{"formula": "AgCaP3O9", "sg": "No. 2", "case": "n-type conduction", "xc": "r2SCAN+SOC", "thermopower at room temperature for a doping level of 1e+18 cm⁻³ [μV K⁻¹]": -431, "thermopower at room temperature for a doping level of 1e+19 cm⁻³ [μV K⁻¹]": -238, "thermopower at room temperature for a doping level of 1e+20 cm⁻³ [μV K⁻¹]": -83, "thermopower at room temperature for a doping level of 1e+21 cm⁻³ [μV K⁻¹]": -18}
{"formula": "USb2O6", "sg": "No. 12", "case": "holes in the valence band", "xc": "HSE06+SOC", "thermopower at room temperature for a doping level of 1e+18 cm⁻³ [μV K⁻¹]": 483, "thermopower at room temperature for a doping level of 1e+19 cm⁻³ [μV K⁻¹]": 288, "thermopower at room temperature for a doping level of 1e+20 cm⁻³ [μV K⁻¹]": 117, "thermopower at room temperature for a doping level of 1e+21 cm⁻³ [μV K⁻¹]": 30}
{"formula": "SnY2Se4", "sg": "No. 12", "case": "holes in the valence band", "xc": "HSE06+SOC", "thermopower at room temperature for a doping level of 1e+18 cm⁻³ [μV K⁻¹]": 416, "thermopower at room temperature for a doping level of 1e+19 cm⁻³ [μV K⁻¹]": 225, "thermopower at room temperature for a doping level of 1e+20 cm⁻³ [μV K⁻¹]": 78}
{"formula": "Rb3NbO8", "sg": "No. 121", "case": "n-type conduction", "xc": "r2SCAN+SOC", "thermopower at room temperature for a doping level of 1e+18 cm⁻³ [μV K⁻¹]": -614, "thermopower at room temperature for a doping level of 1e+19 cm⁻³ [μV K⁻¹]": -416, "thermopower at room temperature for a doping level of 1e+20 cm⁻³ [μV K⁻¹]": -225, "thermopower at room temperature for a doping level of 1e+21 cm⁻³ [μV K⁻¹]": -72}